Simulation summary

Task: estimate the PET-OMat-S+D3(BJ) (machine-learned potential) result for HfZrN₂Cl₂ in No. 12.
Answer: volume of the conventional unit cell 407.3 Å³ and number of formula units Z 4

Task: estimate the PBEsol result for KEuPd5Cu5 in Cmm2.
Answer: unit cell volume (Z = 2) 396.7 Å³ and volume per atom 16.53 Å³

Q: What does r2SCAN give for Al₄NAs₃ in No. 38?
A: The unit cell volume (Z = 2) is 306.8 Å³.

Task: estimate the r²SCAN+rVV10 result for titanium diselenide (TiSe₂) in No. 167.
Answer: cell volume V (hexagonal axes) 2921 Å³, number of atoms in the cell 126 and volume per atom 23.18 Å³

Task: estimate the LDA result for TiAg in No. 51 (remark: doubtful).
Answer: cell volume (Z = 2) 63.16 Å³ and volume per atom 15.79 Å³

Task: estimate the LDA result for W₂Al in No. 164.
Answer: unit cell volume 45.10 Å³ and number of formula units Z 1

Q: What does SevenNet-0 (machine-learned potential) give for Ir₂Ni₈Zn in No. 12?
A: The cell volume V (22 atoms) is 258.3 Å³.

Task: estimate the SevenNet-0 (machine-learned potential) result for barium disilicide (BaSi₂) in No. 191.
Answer: unit-cell volume 76.97 Å³ and number of atoms in the cell 3

Q: What does r²SCAN+rVV10 give for Ta2HgC in P63/mmc?
A: The conventional cell volume is 121.9 Å³ and the number of formula units Z is 2.

Q: What does PW91 give for TiSi in Fm-3m?
A: The volume of the unit cell (8 atoms) is 133.1 Å³ and the volume per atom is 16.64 Å³.

Task: estimate the r2SCAN result for Zr4InGeC2 in P-6m2.
Answer: unit cell volume (8 atoms) 139.9 Å³

Q: What does WC give for Rb₂HgSe in No. 225?
A: The unit cell volume is 540.1 Å³, the number of formula units Z is 4 and the volume per atom is 33.76 Å³.

Task: estimate the r2SCAN result for Nb₂NiOs₅ in No. 139.
Answer: volume of the unit cell 463.7 Å³ and number of formula units Z 4

Q: What does LDA give for LaAgSb in No. 194?
A: The unit cell volume is 150.2 Å³ and the number of atoms in the cell is 6.

Q: What does r2SCAN give for WTiZr₂S₈ in No. 12?
A: The conventional cell volume is 510.0 Å³, the number of formula units Z is 2 and the volume per atom is 21.25 Å³.

Q: What does HSE06+D3 give for C₂₀H₁₄N₂ in No. 2?
A: The unit-cell volume is 655.1 Å³ and the number of atoms in the cell is 72.